First-principles data

Task: estimate the DFT (r2SCAN) result for Rb2NaPdF6 [I4/mmm].
Answer: conventional cell volume (Z = 2) 312.4 Å³

Task: estimate the DFT (PBE) result for fct CoPt.
Answer: volume of the unit cell (Z = 1) 26.97 Å³

Task: estimate the DFT (r2SCAN) result for AcSi7P10 [P1].
Answer: conventional cell volume 359.1 Å³ and number of atoms in the cell 18

Q: What does DFT (PBEsol) give for TaPt2Si3 [Pmc21]?
A: The unit cell volume is 180.8 Å³ and the number of formula units Z is 2.

Q: What does B3LYP give for In8SnSi7O28 [Cm]?
A: The unit cell volume (88 atoms) is 1110 Å³.

Q: What does r²SCAN+rVV10 give for Tl2Nb4O11 [C2/c]?
A: The cell volume (Z = 4) is 933.0 Å³.

Q: What does DFT (r2SCAN) give for DyCd2In [P4/mmm]?
A: The cell volume (Z = 1) is 94.44 Å³.

Q: What does DFT (PBE) give for WCrAl8 [C2/m]?
A: The conventional cell volume is 302.3 Å³ and the number of atoms in the cell is 20.

Q: What does rev-vdW-DF2 give for Bi2S3 [R-3m]?
A: The volume of the unit cell (hexagonal axes) is 391.1 Å³ and the number of formula units Z is 3.

Q: What does SevenNet-l3i5 (machine-learned potential) give for BaInAl2Ge [Imm2]?
A: The unit-cell volume (10 atoms) is 251.0 Å³.

Task: estimate the PET-OMat-S (machine-learned potential) result for CaLuB6C6 [R3m] (remark: doubtful: it relaxed to a cell whose proportions differ from the given one's by over 8%).
Answer: unit cell volume (hexagonal axes) 415.5 Å³, number of atoms in the cell 42 and volume per atom 9.892 Å³

Q: What does WC give for rhombohedral Ba2BiSbO6?
A: The cell volume V (hexagonal axes) is 477.9 Å³ and the number of formula units Z is 3.

Q: What does vdW-DF3-opt2 give for BiInO3 [R-3]?
A: The cell volume (hexagonal axes) is 437.1 Å³ and the number of formula units Z is 6.

Task: estimate the r²SCAN+rVV10 result for K3Bi2Br9 [P1].
Answer: conventional cell volume (Z = 1) 492.1 Å³ and volume per atom 35.15 Å³

Q: What does r²SCAN+rVV10 give for Ni6SnTeSe [I4mm]?
A: The unit cell volume (Z = 2) is 255.2 Å³.

Q: What does DFT (PBEsol) give for CdHgSe2 [R3m]?
A: The unit cell volume (hexagonal axes) is 343.0 Å³ and the number of formula units Z is 3.

Q: What does DFT (PBEsol) give for YFe2C2 [I4/mmm]?
A: The volume of the conventional unit cell (Z = 2) is 109.6 Å³.

Task: estimate the r²SCAN+U result for Na3MoF6 [Fm-3m].
Answer: unit-cell volume (Z = 4) 587.6 Å³

Task: estimate the r²SCAN+rVV10 result for Ba2SrO3 [Immm].
Answer: volume of the conventional unit cell (Z = 2) 235.6 Å³

Task: estimate the LAK result for Pb2AgCuS2F2 [P-4m2].
Answer: unit cell volume (8 atoms) 151.6 Å³

Task: estimate the DFT (r2SCAN) result for Na2BeI4 [P21].
Answer: unit cell volume (Z = 2) 504.0 Å³

Q: What does DFT (r2SCAN) give for cubic SrTiO3 [Pm-3m]?
A: The unit-cell volume is 59.65 Å³ and the number of formula units Z is 1.

Q: What does DFT (r2SCAN) give for La2SiBC [P21/m]?
A: The cell volume is 198.9 Å³ and the number of formula units Z is 2.

Task: estimate the r²SCAN+rVV10 result for C12H11N5O6S [P-1].
Answer: unit-cell volume 670.6 Å³, number of formula units Z 2 and volume per atom 9.580 Å³

Task: estimate the DFT-LDA result for Zn3Al [C2/m].
Answer: volume of the unit cell 114.5 Å³, number of formula units Z 2 and volume per atom 14.31 Å³

Q: What does PET-MAD-S 1.6 (machine-learned potential) give for AlBN2 [R3m]?
A: The conventional cell volume (hexagonal axes, 12 atoms) is 97.98 Å³.

Task: estimate the DFT (PBEsol) result for HfSi2N4 [P21/m].
Answer: cell volume V (14 atoms) 171.1 Å³

Q: What does DFT (r2SCAN) give for YVGe [P4/nmm]?
A: The unit cell volume (Z = 2) is 116.6 Å³ and the volume per atom is 19.44 Å³.

Q: What does PBEsol+D3 give for SrGa2As2 [P63/mmc]?
A: The volume of the conventional unit cell is 237.6 Å³ and the number of atoms in the cell is 10.

Task: estimate the r²SCAN+rVV10 result for MnSTe [P-6m2] (remark: not the ground state).
Answer: conventional cell volume 133.4 Å³, number of formula units Z 2 and volume per atom 22.23 Å³

Q: What does DFT (r2SCAN) give for SbO(AsO4) [P212121]?
A: The cell volume V (28 atoms) is 398.7 Å³.

Task: estimate the DFT (r2SCAN) result for Ta2Ir5RuSi4 [I4/mmm].
Answer: volume of the unit cell 330.5 Å³ and number of atoms in the cell 24